Computed values

LaN2 in Fm-3m, No. 225 | GGA-PBEsol | density of electronic states g(E) within roughly 0.2 eV on either side of the Fermi level: 1.372 states/eV per atom | Fermi-surface average of vF: 3.146 10⁵ m/s | polarization-averaged intraband plasma energy: 5.470 eV | direction-averaged ρλ: 6.358 10⁻¹⁶ Ω m²
rock-salt ScN in Fm-3m | DFT-LDA | density of electronic states g(E) within roughly 0.2 eV on either side of the Fermi level: 0.033 states/eV per atom
AlB2-type titanium diboride in P6/mmm, No. 191, (0001) plane strained biaxially by -3% | r²SCAN | density of electronic states g(E) within roughly 0.2 eV on either side of the Fermi level: 0.114 states/eV per atom | polarization-averaged intraband plasma energy: 4.063 eV | Drude ħω_p (ab-plane component): 4.097 eV | intraband plasma frequency ωp (E ∥ c): 3.995 eV | direction-averaged ρλ: 21.38 10⁻¹⁶ Ω m² | basal-plane resistivity scaling figure of merit (ρ0λ): 20.61 10⁻¹⁶ Ω m²
HfZr2N3 in P-3m1 | LDA+SOC | density of electronic states g(E) within roughly 0.2 eV on either side of the Fermi level: 0.307 states/eV per atom
L12 LaPd3 in Pm-3m, -3.6% biaxial strain in the (001) plane | r²SCAN | density of electronic states g(E) within roughly 0.2 eV on either side of the Fermi level: 0.229 states/eV per atom | Fermi-surface average of vF: 7.840 10⁵ m/s | polarization-averaged intraband plasma energy: 4.680 eV | Drude ħω_p (ab-plane component): 4.618 eV | intraband plasma frequency ωp (E ∥ c): 4.801 eV | direction-averaged ρλ: 18.62 10⁻¹⁶ Ω m²
MgCuP in P63/mmc | PBE+D3(BJ) | density of electronic states g(E) within roughly 0.2 eV on either side of the Fermi level: 0.115 states/eV per atom
hcp magnesium metal in P63/mmc, No. 194 | r²SCAN | density of electronic states g(E) within roughly 0.2 eV on either side of the Fermi level: 0.388 states/eV per atom | polarization-averaged intraband plasma energy: 7.381 eV | Drude ħω_p (ab-plane component): 7.167 eV | intraband plasma frequency ωp (E ∥ c): 7.793 eV | direction-averaged ρλ: 10.28 10⁻¹⁶ Ω m² | basal-plane resistivity scaling figure of merit (ρ0λ): 10.71 10⁻¹⁶ Ω m²
ZrTe2 (zirconium(IV) telluride) in P-3m1, No. 164 | optB88-vdW | density of electronic states g(E) within roughly 0.2 eV on either side of the Fermi level: 0.283 states/eV per atom | Fermi-surface average of vF: 4.379 10⁵ m/s
Zr4CN3 in P4/mmm, No. 123 | GGA-PBEsol | density of electronic states g(E) within roughly 0.2 eV on either side of the Fermi level: 0.313 states/eV per atom
TaWAl6 in Cmmm, No. 65 | GGA-PBEsol | density of electronic states g(E) within roughly 0.2 eV on either side of the Fermi level: 0.358 states/eV per atom | polycrystalline shear modulus in the Voigt-Reuss-Hill approximation: 98.07 GPa | Hill-averaged Young's modulus: 240.4 GPa | ν (Hill average): 0.226 | aggregate compressional wave velocity VP: 6.206 km s⁻¹ | polycrystalline transverse sound velocity: 3.694 km s⁻¹
B2 AuZn in Pm-3m, No. 221, [111] axis strained uniaxially by +1% | PBE+D3 | density of electronic states g(E) within roughly 0.2 eV on either side of the Fermi level: 0.239 states/eV per atom | Fermi-surface average of vF: 15.17 10⁵ m/s | polarization-averaged intraband plasma energy: 9.403 eV | Drude ħω_p (ab-plane component): 9.377 eV | intraband plasma frequency ωp (E ∥ c): 9.454 eV | direction-averaged ρλ: 8.252 10⁻¹⁶ Ω m²
fluorite-type lutetium dihydride in Fm-3m, No. 225 | MS2 | density of electronic states g(E) within roughly 0.2 eV on either side of the Fermi level: 0.188 states/eV per atom | Fermi-surface average of vF: 7.404 10⁵ m/s
fluorite-type purple gold | GGA-PBEsol | density of electronic states g(E) within roughly 0.2 eV on either side of the Fermi level: 0.303 states/eV per atom | Fermi-surface average of vF: 10.88 10⁵ m/s | polarization-averaged intraband plasma energy: 7.641 eV | direction-averaged ρλ: 10.09 10⁻¹⁶ Ω m²
TiSe2 (titanium(IV) selenide), nanosheet, untwisted bilayer, Se over a subsurface Se site of the other layer | rev-vdW-DF2 | density of electronic states g(E) within roughly 0.2 eV on either side of the Fermi level: 0.309 states/eV per atom
ZrTaC2 in R-3m, No. 166 | GGA-PBEsol | density of electronic states g(E) within roughly 0.2 eV on either side of the Fermi level: 0.275 states/eV per atom | Fermi-surface average of vF: 7.438 10⁵ m/s
Heusler ZrCu2Al in Fm-3m, No. 225 | GGA-PBE | density of electronic states g(E) within roughly 0.2 eV on either side of the Fermi level: 0.309 states/eV per atom | Fermi-surface average of vF: 7.268 10⁵ m/s